DFT results

ZnKSb (P-6m2, No. 187) was studied in r2SCAN+rVV10, where its unit cell volume (3 atoms) equals 92.34 Å³.
W6C5 (C2/m) was studied in PET-OMat-S (machine-learned potential), where its unit cell volume equals 243.0 Å³ and its number of formula units Z equals 2.